Computed values

[r²SCAN] monoclinic RuPdYO₅ (#10): net spin moment = 0.00 Bohr magnetons per atom
[r²SCAN] monoclinic ScMnNa₂S₄ (#10): net spin moment = 0.50 Bohr magnetons per atom